Calculated properties

r²SCAN-L predicts that tetragonal TiTa2Si2 (space group No. 127) has a unit cell volume of 153.9 Å³ and a number of formula units Z of 2.